Crystal  Space group  Theory  Result
Sn4La4ZnMg3  C2/m, no. 12  PET-OMat-S (machine-learned potential)  cell volume V 682.5 Å³; number of formula units Z 2
GaAg3Mg4  P4/mmm, no. 123  r²SCAN  cell volume V 145.3 Å³; number of formula units Z 1
SiSn  P-3m1, no. 164  RPBE  cell volume V 342.4 Å³; number of formula units Z 6; volume per atom 28.53 Å³
luzonite-type Ga3InN4  -  r²SCAN  cell volume V 99.33 Å³; number of formula units Z 1
LiPN2  I-42d, no. 122  PET-MAD-S 1.6 (machine-learned potential)  cell volume V (Z = 4) 148.4 Å³
ZrNbVN3  Cm  r²SCAN  cell volume V 127.6 Å³; number of formula units Z 2
AlSc2  I4/mmm, no. 139  revTPSS  cell volume V 124.9 Å³; number of atoms in the cell 6
NbTaN2  Pmc21, no. 26  PET-OMAD-S (machine-learned potential)  cell volume V (8 atoms) 101.4 Å³
Cs3ScF6  R-3c  r²SCAN  cell volume V (hexagonal axes) 1411 Å³; number of formula units Z 6; volume per atom 23.52 Å³
Sc2ThBaSi2  P4/nmm, no. 129  r²SCAN  cell volume V (12 atoms) 323.0 Å³
K5C3N6  Im-3m, no. 229  r²SCAN  cell volume V 504.0 Å³; number of atoms in the cell 28
Nb2Ni2In  P42/mnm  r²SCAN  cell volume V 305.6 Å³; number of atoms in the cell 20
PrCsS2  P63/mmc, no. 194  r2SCAN+rVV10  cell volume V 250.6 Å³; number of formula units Z 2
Hf2CO2  P-3m1, no. 164  r2SCAN+rVV10  cell volume V (5 atoms) 57.90 Å³; volume per atom 11.58 Å³
CdSiF6  R-3, no. 148  AM05  cell volume V (hexagonal axes) 319.8 Å³; number of atoms in the cell 24
Ga2Se5  P-1, no. 2  r2SCAN+rVV10  cell volume V (14 atoms) 358.0 Å³
WTi2Zr  P4/mmm, no. 123  EAM (force field)  cell volume V 71.79 Å³; number of atoms in the cell 4
La2Pd  Pnma  r²SCAN  cell volume V 351.2 Å³; number of atoms in the cell 12; volume per atom 29.27 Å³
D88 Ti5Si3  -  BEEF-vdW  cell volume V (Z = 2) 246.6 Å³
CrMo2W  F-43m, no. 216  MACE-MPA-0 (machine-learned potential)  cell volume V (16 atoms) 236.9 Å³; volume per atom 14.81 Å³
AlCoSr2O6  Fm-3m, no. 225  r²SCAN  cell volume V (Z = 4) 427.6 Å³; volume per atom 10.69 Å³
GaNd3O6  Cmc21, no. 36  r²SCAN  cell volume V (40 atoms) 597.6 Å³
Hf2CN  Pnnm, no. 58  r2SCAN+SOC  cell volume V (8 atoms) 96.47 Å³; volume per atom 12.06 Å³
Sb2S5  Fdd2  BLYP  cell volume V (56 atoms) 2313 Å³